Q: What does DFT (PBEsol) give for Ru2MoTi3 (space group P4/mmm)?
A: The unit cell volume is 87.11 Å³, the number of atoms in the cell is 6 and the volume per atom is 14.52 Å³.